foordite tin niobate, Nb_Sn by r²SCAN with HSE06 band edges (remark: further charges may be stable) -> E_ZPL (electron capture, initial charge +3) 1.35 eV, reorganization energy for electron capture by the q = +3 defect 0.71 eV, average phonon energy for electron capture in charge state +3 55 meV, lower limit of the Huang-Rhys parameter for electron capture at q = +3 12.9, classical barrier for electron capture by multiphonon emission at a center of charge +3 0.15 eV, peak emission energy Eem for electron capture at charge +3 (if radiative) 0.64 eV
Ca2MgO3 (P-3m1), Vac_Mg by r²SCAN with HSE06 band edges -> E_ZPL (electron capture, initial charge -1) 4.09 eV, reorganization energy for electron capture by the q = -1 defect 1.06 eV, average phonon energy for electron capture in charge state -1 55 meV, lower limit of the Huang-Rhys parameter for electron capture at q = -1 19.3, classical barrier for electron capture by multiphonon emission at a center of charge -1 2.17 eV, peak emission energy Eem for electron capture at charge -1 (if radiative) 3.03 eV
Ca2HfO4 (Pbam), Ca_i by r²SCAN with HSE06 band edges (remark: further charges may be stable) -> ZPL position for hole capture by a center of charge +1 4.47 eV, Franck–Condon shift for hole capture at charge +1 1.12 eV, average vibrational quantum for hole capture by a center of charge +1 58 meV, classical hole capture barrier (q = +1) 2.51 eV, peak emission energy Eem for hole capture at charge +1 (if radiative) 3.35 eV, FWHM at 300 K of the luminescence from hole capture by a centre of charge +1 0.67 eV
Sb8Se3S9 (P-1), Sn on Sb's site, site 2i at 0.14 0.82 0.53 by r²SCAN+rVV10 with HSE06 band edges -> E_ZPL (electron capture, initial charge 0) 1.21 eV, reorganization energy for electron capture by the q = 0 defect 0.41 eV, average phonon energy for electron capture in charge state 0 27 meV, lower limit of the Huang-Rhys parameter for electron capture at q = 0 15.2, classical barrier for electron capture by multiphonon emission at a center of charge 0 0.39 eV, peak emission energy Eem for electron capture at charge 0 (if radiative) 0.80 eV
KTlO2 (R-3m), N on O's site by r²SCAN with HSE06 band edges -> ZPL position for hole capture by a center of charge -1 1.52 eV, Franck–Condon shift for hole capture at charge -1 0.60 eV, average vibrational quantum for hole capture by a center of charge -1 39 meV, HR factor S, lower limit (h⁺ capture, charge state -1) 15.2, classical hole capture barrier (q = -1) 0.36 eV, peak emission energy Eem for hole capture at charge -1 (if radiative) 0.92 eV
zinc rhodate spinel, O_i by r²SCAN with HSE06 band edges (remark: further charges may be stable) -> ZPL position for hole capture by a center of charge -2 2.18 eV, Franck–Condon shift for hole capture at charge -2 0.23 eV, average vibrational quantum for hole capture by a center of charge -2 56 meV, HR factor S, lower limit (h⁺ capture, charge state -2) 4.2, classical hole capture barrier (q = -2) 4.09 eV, peak emission energy Eem for hole capture at charge -2 (if radiative) 1.95 eV
ordered Ba0.5Sr0.5ZnOSe (P3m1), N_Se, Wyckoff position 1b at (1/3, 2/3, 0.21) by r²SCAN with HSE06 band edges -> E_ZPL (electron capture, initial charge 0) 2.08 eV, reorganization energy for electron capture by the q = 0 defect 0.82 eV, average phonon energy for electron capture in charge state 0 32 meV, lower limit of the Huang-Rhys parameter for electron capture at q = 0 25.5, classical barrier for electron capture by multiphonon emission at a center of charge 0 0.48 eV, peak emission energy Eem for electron capture at charge 0 (if radiative) 1.26 eV
MgMoO4·H2O (P-1), Ce_Mg by r²SCAN with HSE06 band edges (remark: further charges may be stable) -> E_ZPL (electron capture, initial charge +2) 3.33 eV, reorganization energy for electron capture by the q = +2 defect 0.89 eV, average phonon energy for electron capture in charge state +2 85 meV, lower limit of the Huang-Rhys parameter for electron capture at q = +2 10.5, peak emission energy Eem for electron capture at charge +2 (if radiative) 2.44 eV
magnesium metasilicate perovskite, Vac_O, Wyckoff 8d, x = 0.2, y = 0.55, z = 0.7 by r²SCAN with HSE06 band edges -> ZPL position for hole capture by a center of charge +1 4.04 eV, Franck–Condon shift for hole capture at charge +1 1.74 eV, average vibrational quantum for hole capture by a center of charge +1 78 meV, HR factor S, lower limit (h⁺ capture, charge state +1) 22.3, classical hole capture barrier (q = +1) 0.76 eV, peak emission energy Eem for hole capture at charge +1 (if radiative) 2.30 eV
Sr(OH)2 (Pnma), H vacancy, site 4c at 0.41 0.25 0.19 by r²SCAN with HSE06 band edges -> E_ZPL (electron capture, initial charge 0) 3.55 eV, reorganization energy for electron capture by the q = 0 defect 1.47 eV, average phonon energy for electron capture in charge state 0 53 meV, lower limit of the Huang-Rhys parameter for electron capture at q = 0 27.8, classical barrier for electron capture by multiphonon emission at a center of charge 0 0.74 eV, peak emission energy Eem for electron capture at charge 0 (if radiative) 2.08 eV
GaNi2SbTi2 (I-42d), N_Sb by r²SCAN with HSE06 band edges (remark: further charges may be stable) -> ZPL position for hole capture by a center of charge -1 0.51 eV, Franck–Condon shift for hole capture at charge -1 0.13 eV, average vibrational quantum for hole capture by a center of charge -1 25 meV, classical hole capture barrier (q = -1) 0.26 eV, peak emission energy Eem for hole capture at charge -1 (if radiative) 0.38 eV, FWHM at 300 K of the luminescence from hole capture by a centre of charge -1 0.20 eV
Be2MgTe3 (Cc), Vac_Te, 4a position with (x, y, z) = (0.36, 0.23, 0.63) by r²SCAN+rVV10 with HSE06 band edges (remark: further charges may be stable) -> E_ZPL (electron capture, initial charge +1) 1.41 eV, reorganization energy for electron capture by the q = +1 defect 0.69 eV, average phonon energy for electron capture in charge state +1 20 meV, lower limit of the Huang-Rhys parameter for electron capture at q = +1 34.8, classical barrier for electron capture by multiphonon emission at a center of charge +1 0.18 eV, peak emission energy Eem for electron capture at charge +1 (if radiative) 0.71 eV
kyanite (Al2SiO5) (P-1), O vacancy, site 2i at 0.44 0.72 0.94 by r²SCAN with HSE06 band edges (remark: further charges may be stable) -> E_ZPL (electron capture, initial charge +1) 4.40 eV, reorganization energy for electron capture by the q = +1 defect 1.87 eV, average phonon energy for electron capture in charge state +1 75 meV, lower limit of the Huang-Rhys parameter for electron capture at q = +1 24.8, peak emission energy Eem for electron capture at charge +1 (if radiative) 2.53 eV
La(CN2)F (Cmcm), interstitial F by r²SCAN with HSE06 band edges -> E_ZPL (electron capture, initial charge 0) 3.67 eV, reorganization energy for electron capture by the q = 0 defect 1.68 eV, peak emission energy Eem for electron capture at charge 0 (if radiative) 1.99 eV, PL FWHM (300 K, electron capture, initial charge 0) 0.85 eV
zinc-blende magnesium selenide (F-43m), As_Se by r²SCAN+rVV10 with HSE06 band edges -> E_ZPL (electron capture, initial charge 0) 1.97 eV, reorganization energy for electron capture by the q = 0 defect 0.57 eV, average phonon energy for electron capture in charge state 0 33 meV, lower limit of the Huang-Rhys parameter for electron capture at q = 0 17.1, classical barrier for electron capture by multiphonon emission at a center of charge 0 0.86 eV, peak emission energy Eem for electron capture at charge 0 (if radiative) 1.40 eV
h-boron nitride, C_N by HSE06 -> E_ZPL (electron capture, initial charge 0) 3.02 eV, reorganization energy for electron capture by the q = 0 defect 0.42 eV, average phonon energy for electron capture in charge state 0 164 meV, lower limit of the Huang-Rhys parameter for electron capture at q = 0 2.6, classical barrier for electron capture by multiphonon emission at a center of charge 0 4.05 eV, peak emission energy Eem for electron capture at charge 0 (if radiative) 2.60 eV
cubic yttrium sesquioxide (Ia-3), Zn_Y, Wyckoff 24d, x = 0.28, y = 0, z = 0.25 by r²SCAN with HSE06 band edges -> E_ZPL (electron capture, initial charge 0) 4.22 eV, reorganization energy for electron capture by the q = 0 defect 1.06 eV, average phonon energy for electron capture in charge state 0 49 meV, lower limit of the Huang-Rhys parameter for electron capture at q = 0 21.6, classical barrier for electron capture by multiphonon emission at a center of charge 0 2.38 eV, peak emission energy Eem for electron capture at charge 0 (if radiative) 3.17 eV
alpha-V2O5 (Pmmn), Si on V's site by HSE06 (remark: further charges may be stable) -> ZPL position for hole capture by a center of charge -1 2.16 eV, Franck–Condon shift for hole capture at charge -1 1.41 eV, average vibrational quantum for hole capture by a center of charge -1 65 meV, HR factor S, lower limit (h⁺ capture, charge state -1) 21.7, classical hole capture barrier (q = -1) 0.10 eV
AsCsO4Pb (P21/m), F_O, 2e Wyckoff site, (x, y, z) = (0.91, 0.25, 0.69) by r²SCAN with HSE06 band edges -> E_ZPL (electron capture, initial charge 0) 2.73 eV, reorganization energy for electron capture by the q = 0 defect 1.60 eV, average phonon energy for electron capture in charge state 0 52 meV, lower limit of the Huang-Rhys parameter for electron capture at q = 0 30.7, classical barrier for electron capture by multiphonon emission at a center of charge 0 0.20 eV, peak emission energy Eem for electron capture at charge 0 (if radiative) 1.13 eV
γ-trigermanium tetranitride (Fd-3m), Ge_N by r²SCAN with HSE06 band edges -> ZPL position for hole capture by a center of charge -1 2.53 eV, Franck–Condon shift for hole capture at charge -1 0.59 eV, average vibrational quantum for hole capture by a center of charge -1 64 meV, HR factor S, lower limit (h⁺ capture, charge state -1) 9.1, classical hole capture barrier (q = -1) 1.61 eV, peak emission energy Eem for hole capture at charge -1 (if radiative) 1.94 eV
O6RhSr2Ta (I4/m), H_i by r²SCAN with HSE06 band edges -> ZPL position for hole capture by a center of charge 0 2.45 eV, Franck–Condon shift for hole capture at charge 0 0.85 eV, average vibrational quantum for hole capture by a center of charge 0 72 meV, HR factor S, lower limit (h⁺ capture, charge state 0) 11.8, classical hole capture barrier (q = 0) 0.75 eV, peak emission energy Eem for hole capture at charge 0 (if radiative) 1.59 eV
BaTi2F10 (C2/c), interstitial Ba by r²SCAN with HSE06 band edges (remark: further charges may be stable) -> ZPL position for hole capture by a center of charge +1 3.93 eV, peak emission energy Eem for hole capture at charge +1 (if radiative) 2.77 eV, FWHM at 300 K of the luminescence from hole capture by a centre of charge +1 0.71 eV
Se3SiY (P21/c), Vac_Si by r²SCAN with HSE06 band edges (remark: further charges may be stable) -> E_ZPL (electron capture, initial charge 0) 1.48 eV, reorganization energy for electron capture by the q = 0 defect 1.16 eV, average phonon energy for electron capture in charge state 0 17 meV, lower limit of the Huang-Rhys parameter for electron capture at q = 0 69.8, classical barrier for electron capture by multiphonon emission at a center of charge 0 0.02 eV
La2O6PtZn (P21/c), Pt_Zn by r²SCAN with HSE06 band edges (remark: further charges may be stable) -> ZPL position for hole capture by a center of charge +1 1.80 eV, Franck–Condon shift for hole capture at charge +1 0.63 eV, average vibrational quantum for hole capture by a center of charge +1 47 meV, HR factor S, lower limit (h⁺ capture, charge state +1) 13.2, classical hole capture barrier (q = +1) 0.55 eV, peak emission energy Eem for hole capture at charge +1 (if radiative) 1.17 eV